Formula; Symmetry; Case; Theory; Remark; Seebeck coefficient (1e+18 cm⁻³ doping, 900 K) [μV K⁻¹]; Seebeck coefficient (1e+19 cm⁻³ doping, 900 K) [μV K⁻¹]; Seebeck coefficient (1e+20 cm⁻³ doping, 900 K) [μV K⁻¹]; Seebeck coefficient (1e+21 cm⁻³ doping, 900 K) [μV K⁻¹]
BaNb2O4; Pbcm; electrons; r2SCAN + SOC; The undoped crystal's own electrons and holes change the coefficient by 10 μV/K or more up to 10¹⁸ per cm³ at 900 K, and the second set's often at heavier doping and lower temperature too. Those values hang on the gap, and on giving electrons and holes the same relaxation time. r2SCAN usually makes a gap too narrow; -325; -563; -374; -178